Simulation summary

* 3C-carborundum, interstitial B diffusion, 1+ charge state: HSE06 (remark: The lowest form's or the saddle's largest moves, in the smaller cell and then in HSE06, add up to over 0.8 Å, so HSE06's value is less sure; this method missed its lab check) migration barrier in all three dimensions 1.18 eV